When Ruddlesden–Popper Sr₃Ti₂O₇ is calculated with rigid-ion Morse (force field), the unit cell volume is 315.0 Å³ and the number of formula units Z is 2. We ran r2SCAN on Ti₆Sb₂O [C2/m] and found that its unit cell volume (18 atoms) is 295.9 Å³.